First-principles data

formula & symmetry & functional & 6s orbital population per Tl atom (occupied states) & Tl 6s-band center vs. VBM (occupied states) [eV] & 6p orbital population per Tl atom (occupied states) & Tl 6p-band center vs. VBM (occupied states) [eV] & 5d orbital population per Pt atom (occupied states) & Pt 5d-band center vs. VBM (occupied states) [eV] \\
\hline
O8 Pt1 S2 Tl1 & C2/m & r2SCAN meta-GGA & 2.0 & -2.66 & 0.4 & -4.50 & 8.0 & -2.67 \\